compound; space group; method; result
PdSn; P21/m; DFT-PBEsol; "cell volume 74.32 Å³; number of formula units Z 2"
Sc2GaAs; Cmcm; DFT (r2SCAN); "conventional cell volume 326.1 Å³; number of formula units Z 4"
Ca5CrN5; C2/m; DFT (r2SCAN); cell volume (Z = 4) 792.9 Å³
Sr2Ag4Zn3; Fmmm; DFT (r2SCAN); "unit cell volume 759.6 Å³; number of formula units Z 4; volume per atom 21.10 Å³"